Calculated properties

Within r²SCAN+rVV10, NaK2BAs2 [C2/m, monoclinic] is found to have a m*h,b of 0.65 m_e, a hole effective mass at 12° from the a* axis of 3.3 m_e and a mh* (12° from c) of 9.3 m_e.
Within r²SCAN+U+rVV10, Mg3CoCl8 [R-3m] is found to have an in-plane (ab) hole effective mass of 2.0 m_e and a m*h,∥c of 2.6 m_e.
Within r²SCAN, the Hf-Pt-In-Bi compound Hf2Pt2InBi [I-42d, tetragonal] is found to have an in-plane (ab) hole effective mass of 0.69 m_e and a m*h,∥c of 0.70 m_e.
BaCa2P2O8 [R-3, rhombohedral] was studied in r²SCAN, where its in-plane (ab) hole effective mass equals 7.4 m_e and its m*h,∥c equals 4.8 m_e.
C13H13N3O2 [P21] was studied in r²SCAN+rVV10, where its mh* at 10° from [101] equals 15 m_e and its m*h,b equals 24 m_e.
Within r²SCAN, lithium promethium scandium sulfide (Li3PmSc2S6) [C2/m, monoclinic] is found to have a hole effective mass perpendicular to the ab plane of 0.46 m_e, a m*h,b of 2.0 m_e and a m*h,a of 2.0 m_e.
C6H4O2NCl [P-1] was studied in r²SCAN+rVV10, where its valence-band hole effective mass at an angle of 10° to a equals 4.0 m_e, its hole effective mass at 10° from the normal to the ac plane equals 9.3 m_e and its hole effective mass at 3° from the normal to the ab plane equals 21 m_e.
LiLa2SbO6 [P21/c] was studied in r²SCAN, where its m*h,b equals 2.6 m_e, its hole effective mass at 22° from the a* axis equals 4.8 m_e and its mh* at 3° from [10−1] equals 6.0 m_e.
Within r²SCAN+rVV10, LaSbS3 [P21/c, monoclinic] is found to have a valence-band hole effective mass at an angle of 17° to a of 0.45 m_e, a m*h,b of 0.71 m_e and a hole effective mass at 17° from the normal to the ab plane of 1.8 m_e.
Within r²SCAN, Rb3NdB2O6 [P-3m1, trigonal] is found to have an in-plane (ab) hole effective mass of 1.8 m_e.
yttrium silver tin sulfide (YAgSnS3) [Pnma, orthorhombic] was studied in r²SCAN, where its m*h,a equals 0.73 m_e, its m*h,b equals 0.77 m_e and its m*h,∥c equals 1.5 m_e.
Within r²SCAN, YSeO3Cl [Pnma, orthorhombic] is found to have a m*h,a of 2.8 m_e, a m*h,∥c of 4.4 m_e and a m*h,b of 8.5 m_e.
Sr2AgB2O6 [C2/m, monoclinic] was studied in r²SCAN, where its m*h,b equals 0.35 m_e and its hole effective mass at 21° from the normal to the ab plane equals 21 m_e.
Within r²SCAN+rVV10, the K-Au-Bi compound K3Au3Bi2 [R-3m, rhombohedral] is found to have an in-plane (ab) hole effective mass of 0.57 m_e and a m*h,∥c of 0.42 m_e.
C9H3Cl3N4O5 [P21] was studied in r²SCAN+rVV10, where its m*h,b equals 7.2 m_e, its m*h,∥c equals 7.4 m_e and its mh* (⊥ bc plane) equals 31 m_e.
C2H6NaO3PSe [P21/c, monoclinic] was studied in r²SCAN+rVV10, where its m*h,∥c equals 4.0 m_e and its m*h,b equals 6.4 m_e.
Within r²SCAN+rVV10, HfHSBr [R3m, rhombohedral] is found to have an in-plane (ab) hole effective mass of 0.77 m_e and a m*h,∥c of 2.1 m_e.
Within r²SCAN+rVV10, C18H20CuN6O10 [P-1] is found to have a mh* at 5° from [110] of 12 m_e and a mh* at 18° from [1−10] of 20 m_e.
Within r²SCAN+U+rVV10, NH4FeS2O8 [R3, rhombohedral] is found to have an in-plane (ab) hole effective mass of 6.7 m_e and a m*h,∥c of 3.9 m_e.
sodium tin oxide (Na2SnO3) [C2/c, monoclinic] was studied in r²SCAN, where its valence-band hole effective mass at an angle of 19° to a equals 13 m_e, its m*h,b equals 13 m_e and its hole effective mass at 19° from the normal to the ab plane equals 17 m_e.
lithium lead neptunium sulfide (Li2Pb3NpS6) [C2/m, monoclinic] was studied in r²SCAN, where its mh* (2° from c) equals 0.59 m_e, its hole effective mass at 2° from the a* axis equals 1.6 m_e and its m*h,b equals 1.8 m_e.
Within r²SCAN+rVV10, tolbachite (CuCl2) [C2/m, monoclinic] is found to have a hole effective mass at 30° from the a* axis of 2.5 m_e, a m*h,b of 2.9 m_e and a mh* (30° from c) of 30 m_e.
RbSnS2O8 [P-3, trigonal] was studied in r²SCAN, where its in-plane (ab) hole effective mass equals 19 m_e and its m*h,∥c equals 44 m_e.
MnAgPO4 [P-1, triclinic] was studied in r²SCAN+U, where its mh* at 3° from [01−1] equals 3.7 m_e, its mh* at 23° from [1−1−1] equals 9.3 m_e and its valence-band hole effective mass at an angle of 12° to a equals 26 m_e.